Simulation summary

Within r2SCAN+rVV10, hexagonal AgNb3Te6 (P-62m, #189) (no spin) is found to have a ρ_calc of 6.90 g/cc, a cohesive energy of 4.26 eV/atom and a N(EF) of 0.773 per eV per atom.